We ran r²SCAN+rVV10 on Ni2Ta4S11O in Cm (remark: doubtful: it includes the strain energy of another functional's geometry) and found that its energy of mixing from NiTa2O6 and NiTa2S6 in the P42/mnm structure is 38.06 meV/atom.